Simulation summary

r2SCAN+U predicts that Rb4NaCe3O8 (R-3m, rhombohedral) has an energy above hull of 12 meV/atom, a states at Fermi level of 0.73 per eV per atom, an unenhanced Sommerfeld coefficient of 27.5 mJ/(mol K²) and a density of 5.23 g/cm³.
DFT (r2SCAN) predicts that SrVHO2 (P4/mmm, tetragonal) has an isochoric heat capacity (50 K) of 12.5 J/(mol K), an isochoric heat capacity (100 K) of 38.0 J/(mol K), an isochoric heat capacity (200 K) of 70.5 J/(mol K), an isochoric heat capacity (298 K) of 88.0 J/(mol K), an isochoric heat capacity (600 K) of 109.5 J/(mol K) and an isochoric heat capacity (1000 K) of 118.0 J/(mol K).
r2SCAN+DMFT at 600 K with a fixed double counting gives Ti2Sn3 (Cmce, orthorhombic) a magnetic ions' share of the states at the poorer edge of the gap by DMFT, taken as 0 if there is no gap or a wide band sets it of 0.00 % and an electronic heat capacity coefficient by DMFT of 6.45 mJ/(mol K²).
DFT (r2SCAN) predicts that Sc5Rh2 (C2/c) has an energy above hull of 19 meV/atom, a cohesive energy of 5.05 eV/atom, a states at Fermi level of 1.02 per eV per atom, an unenhanced Sommerfeld coefficient of 16.80 mJ/(mol K²) and a density of 4.84 g/cm³.
DFT (r2SCAN) predicts that Ir11Zn6B6 (Pmmm) has an energy above hull of 13 meV/atom, a cohesive energy of 5.71 eV/atom, a states at Fermi level of 0.18 per eV per atom, an unenhanced Sommerfeld coefficient of 9.9 mJ/(mol K²), a density of 15.27 g/cm³ and a formation energy with spin-orbit coupling of -0.286 eV/atom.
DFT (r2SCAN) gives WCoSi (Pnma, orthorhombic) an energy above hull of 85 meV/atom, a cohesive energy of 6.09 eV/atom, a states at Fermi level of 0.47 per eV per atom, an unenhanced Sommerfeld coefficient of 3.33 mJ/(mol K²), a density of 12.13 g/cm³ and a formation energy with spin-orbit coupling of -0.289 eV/atom.
DFT (r2SCAN) predicts that Mg2ZrRh2 (Cmmm) has an energy above hull of 92 meV/atom, a cohesive energy of 4.59 eV/atom, a states at Fermi level of 0.42 per eV per atom, an unenhanced Sommerfeld coefficient of 4.95 mJ/(mol K²) and a density of 6.15 g/cm³.
PBEsol+DMFT predicts that Nb4AuAlC2 (P-6m2) has an electronic heat capacity coefficient γ of 7.720 mJ/(mol K²).
DFT (PBEsol) gives antifluorite Li2S (Fm-3m) a lowest optical phonon at the zone centre (negative if imaginary) of 334.9 cm⁻¹, a mean linear thermal expansion coefficient at 300 K of 22.17 10⁻⁶/K, a mean Grüneisen parameter at 300 K of 1.222, a heat capacity at constant pressure at 300 K of 63.96 J/(mol K) and an entropy at 298.15 K of 59.25 J/(mol K). In the lab, Li2S (Fm-3m) shows a standard entropy of 61 J/(mol K) (298 K).
DFT (r2SCAN) gives SrCu3 (P6_3/mmc, hexagonal) an energy above hull of 0.0 meV/atom, a cohesive energy of 3.43 eV/atom, a states at Fermi level of 0.38 per eV per atom, an unenhanced Sommerfeld coefficient of 3.56 mJ/(mol K²) and a density of 5.86 g/cm³.
r2SCAN+rVV10 predicts that amorphous Hf63Ti20La17 oxide (remark: a learned potential made the glass) has a vibrational entropy at 300 K of 2.49 k_B per atom and a zero-point energy of 66.4 meV/atom.
DFT (r2SCAN) predicts that Sc2MgMo (Pmmm, orthorhombic) has an energy above hull of 114 meV/atom, a cohesive energy of 3.76 eV/atom, a states at Fermi level of 1.07 per eV per atom, an unenhanced Sommerfeld coefficient of 10.04 mJ/(mol K²) and a density of 4.11 g/cm³.
DFT (r2SCAN) gives Ce2Mn3Cu9P7 (P-6) an energy above hull of 10 meV/atom, a cohesive energy of 4.21 eV/atom, a states at Fermi level of 0.10 per eV per atom, an unenhanced Sommerfeld coefficient of 4.8 mJ/(mol K²) and a density of 6.68 g/cm³.
DFT (r2SCAN) gives SrAl4Sb2O12 (I4/m, tetragonal) a vibrational entropy (50 K) of 15 J/(mol K), a vibrational entropy (100 K) of 55 J/(mol K), a vibrational entropy (200 K) of 163 J/(mol K), a vibrational entropy (298 K) of 276 J/(mol K), a vibrational entropy (600 K) of 542 J/(mol K) and a vibrational entropy (1000 K) of 768 J/(mol K).
DFT (r2SCAN) predicts that Sc2RhCuGa4 (Amm2, orthorhombic) has an energy above hull of 1 meV/atom, a cohesive energy of 4.28 eV/atom, a states at Fermi level of 0.38 per eV per atom, an unenhanced Sommerfeld coefficient of 7.12 mJ/(mol K²) and a density of 6.87 g/cm³.
PBEsol+DMFT predicts that VSi2C3 (Cmc21) (Cmc21 order with 44% unlike pairs) has an electronic heat capacity coefficient γ of 12.642 mJ/(mol K²).